Simulation summary

Pt4Co2Ni5 [Cm] | GGA-PBEsol | conventional cell volume (22 atoms): 269.9 Å³ | volume per atom: 12.27 Å³
RhSbSe [P213] | GGA-PBEsol | conventional cell volume (Z = 4): 234.4 Å³
BeCaKBr5 [C2/c] | r²SCAN+rVV10 | conventional cell volume (32 atoms): 993.6 Å³
AgKCl2 [P4/mmm] | GGA-PBE | conventional cell volume: 105.6 Å³ | number of atoms in the cell: 4
Al4Sb3As [P-43m] | r²SCAN+rVV10 | conventional cell volume (8 atoms): 219.8 Å³ | volume per atom: 27.48 Å³
VAs [Cmcm] | r²SCAN | conventional cell volume (8 atoms): 130.9 Å³ | volume per atom: 16.36 Å³
ZrSiO4 [P2_12_12] | rigid-ion Morse (force field) | conventional cell volume: 126.4 Å³ | number of formula units Z: 2 | volume per atom: 10.54 Å³
Li3PSe2S2 [Fmm2] | PBE+D4 | conventional cell volume: 659.5 Å³ | number of atoms in the cell: 32
KBaSb [F-43m] | r²SCAN | conventional cell volume: 561.1 Å³ | number of formula units Z: 4
Ir2ZrCa [P4/mmm] | HSE12 | conventional cell volume: 74.60 Å³ | number of atoms in the cell: 4 | volume per atom: 18.65 Å³
PtK2P2 [Cmcm] | GGA-PBE | conventional cell volume: 559.6 Å³ | number of atoms in the cell: 20
CrV5 [Cmmm] | r²SCAN+rVV10 | conventional cell volume: 153.6 Å³ | number of formula units Z: 2
LaCu2Zn2 [Fmmm] | HSE | conventional cell volume: 376.6 Å³ | number of formula units Z: 4
SnGe2O6 [C2] | GGA-PBE | conventional cell volume (18 atoms): 281.9 Å³ | volume per atom: 15.66 Å³
CeGeOSe2 [P2_1/m] | r²SCAN | conventional cell volume: 205.9 Å³ | number of atoms in the cell: 10
LuYO3 [R3c] | LDA (remark: doubtful) | conventional cell volume (hexagonal axes): 398.9 Å³ | number of atoms in the cell: 30
Ru3LaSi2 [P6/mmm] | GGA-PBE | conventional cell volume: 102.0 Å³ | number of formula units Z: 1 | volume per atom: 16.99 Å³
TiSn3Te4S4 [P2/m] | LDA | conventional cell volume (Z = 1): 297.3 Å³ | volume per atom: 24.77 Å³
GaIn3Se4 [R3m] | MACE-MPA-0+D3(BJ) (machine-learned potential) | conventional cell volume (hexagonal axes, 24 atoms): 692.6 Å³ | volume per atom: 28.86 Å³
Sn2CuLa [P4/nmm] | r²SCAN | conventional cell volume (Z = 2): 203.4 Å³
zinc-blende SiGe [F-43m] | GGA-PBE | conventional cell volume: 175.3 Å³ | number of atoms in the cell: 8
WNbS2Te2 [P-6m2] | rev-vdW-DF2 | conventional cell volume (6 atoms): 131.6 Å³
rock-salt KBr [Fm-3m] | PET-OMat-S+D3(BJ) (machine-learned potential) | conventional cell volume: 283.6 Å³ | number of atoms in the cell: 8
InCuTe2 [R3m] | GGA-PBEsol | conventional cell volume (hexagonal axes): 352.0 Å³ | number of formula units Z: 3
Sc2AgAsSe2 [I-4m2] | HSE | conventional cell volume: 336.2 Å³ | number of atoms in the cell: 12
V [Im-3m] | EAM (force field) | conventional cell volume: 27.82 Å³ | number of atoms in the cell: 2
PtPdCo2 [C2/m] | GGA-PBEsol | conventional cell volume (Z = 2): 103.2 Å³
GaAlAs2 [Cm] | GGA-PBE | conventional cell volume: 566.4 Å³ | number of formula units Z: 6
Fe2GeN3 [Cc] | r²SCAN | conventional cell volume: 269.5 Å³ | number of formula units Z: 4 | volume per atom: 11.23 Å³
W2I3Cl3 [P-62m] | r²SCAN+U+rVV10 | conventional cell volume: 282.1 Å³ | number of formula units Z: 1
Al3InPSb3 [R3m] | OFR2 | conventional cell volume (hexagonal axes): 669.0 Å³ | number of atoms in the cell: 24
In5Pd [P4/mmm] | PET-OMat-S (machine-learned potential) | conventional cell volume (Z = 1): 161.3 Å³ | volume per atom: 26.88 Å³